Compound & Space group & Functional & Total spin moment per formula unit [μB] \\
\hline
Li6AsN & R-3m, #166 & DFT (PBEsol) & 0.00 \\
LiCa4Ag3 & Pmm2 & DFT (PBEsol) & 0.00 \\